First-principles data

compound & space group & theory & remark & result \\
\hline
rock-salt FNa & - & DFT (r2SCAN) & - & net magnetic moment 0.00 μB/formula unit \\
MnO7SeW & No. 14 & HSE06+D3 & the magnetic order is undecided & net moment 3.0 μB/formula unit \\
SrSn2Se5 & Pna21 & DFT (r2SCAN) & - & magnetic moment per formula unit 0.00 μB \\
N3Na & No. 194 & r2SCAN+rVV10 & - & total magnetic moment 0.00 μB/formula unit \\
Br4Cs2I2MnSr & No. 139 & LDA+U & another spin order may be lower & total magnetic moment 5.0 μB/formula unit \\
GdHO & No. 129 & DFT (PBEsol) & other calculations of this phase find no net moment & total magnetic moment 7.00 μB per formula unit \\
Se3Te5Ti3V & No. 156 & r2SCAN+rVV10 & another spin order may be lower & total magnetic moment per formula unit 0.99 μB \\
Ag16Cu8P7Se32Tc & No. 1 & DFT (r2SCAN) & the magnetic order is undecided & total magnetic moment per formula unit 2.00 μB \\
InMg2N4P & No. 31 & hybrid DFT (HSE06) & - & net moment 0.00 μB/formula unit \\
LiCu3S2 & Pn-3m & DFT (r2SCAN) & - & net magnetic moment 0.00 μB per formula unit \\
BiFe2O8Sb & No. 71 & hybrid DFT (HSE06) & not the ground state & total magnetic moment 10.00 μB per formula unit \\
Ba3BiO5 & No. 14 & r2SCAN+rVV10 & - & magnetic moment per formula unit 0.00 μB \\
Fe2NiPt & No. 139 & DFT (LDA) & - & magnetic moment per formula unit 6.32 μB \\
Cr3Fe & R-3m & OFR2 & another spin order may be lower & magnetic moment per formula unit 1.98 μB \\
Be11Cu2Mn3 & No. 221 & DFT (r2SCAN) & - & total magnetic moment 8.88 μB per formula unit \\
Fe2IrSi & No. 71 & DFT (r2SCAN) & - & magnetic moment 5.5 μB/formula unit \\
MoAs23Te12Se24 & Pm & vdW-DF-cx & the magnetic order is undecided & net magnetic moment 2.99 μB/formula unit \\
O6SbSrTa & No. 149 & hybrid DFT (HSE06) & - & total spin moment 0.00 μB per formula unit \\
CrNaO2 & No. 160 & r2SCAN+U & - & magnetic moment per formula unit 0.00 μB \\
Ga2Ti2O7 & I4/m & DFT (r2SCAN) & - & total magnetic moment 0.00 μB per formula unit \\
Na2O6TcW & No. 12 & r2SCAN+U & - & net moment per formula unit 0.00 μB \\
CuFNaO4S & No. 15 & r2SCAN+U & - & magnetic moment 0.00 μB/formula unit \\
AsBa2Br & No. 166 & DFT (r2SCAN) & - & net magnetisation 0.00 μB per formula unit \\
KCu3TiSe4 & P-43m & hybrid DFT (HSE06) & - & net moment per formula unit 0.00 μB \\